Calculated properties

r2SCAN gives neutral Vac_{Nb} in VNb₃S₆ in P6₃22, no. 182 (site 2a at 0 0 0, Nb-rich) a formation energy before geometry optimization of 5.35 eV.
r2SCAN+U gives neutral V_{O} in RhNiSr₃O₆ in R3̄c, no. 167 (O-rich) a formation energy before geometry optimization of 4.00 eV and a ΔM_tot of 2 Bohr magnetons.
r2SCAN predicts that neutral V_{Ti} in SnTi₃C in Cmcm, no. 63 (site 8f at 0 0.38 0.04, Ti-rich) has a formation energy before geometry optimization of 3.89 eV and a ΔM_tot of 0.0 Bohr magnetons.
r2SCAN predicts that a neutral Al vacancy in Co2Al9 in P21/c (site 2a at 0 0 0, Al-rich) has a formation energy before geometry optimization of 1.94 eV and a ΔM_tot of 0.0 Bohr magnetons.